HSE06 hybrid DFT run on Ag2WS4 (P-42m) finished: theoretical layer band gap = 2.30 eV
HSE06 hybrid DFT run on HfGeBr6 (C2/m) finished: theoretical layer band gap = 3.27 eV
HSE06 hybrid DFT run on triclinic BaIr2F12 (P-1, #2) finished: theoretical layer band gap = 2.04 eV
HSE06 hybrid DFT run on hexagonal CaSn2P2 (P63/mmc, #194) finished: theoretical layer band gap = 1.67 eV
HSE06 hybrid DFT run on monoclinic Tl2TeO3 (P21/c, #14) finished: theoretical layer band gap = 3.84 eV
HSE06 hybrid DFT run on rhombohedral MgGa2Se4 (R-3m, #166) finished: theoretical layer band gap = 1.52 eV
HSE06 hybrid DFT run on monoclinic SnNb2Te4 (P21/c, #14) finished: theoretical layer band gap = 0.58 eV
HSE06 hybrid DFT run on FeSi2O6 (C2/c) finished: theoretical layer band gap = 2.82 eV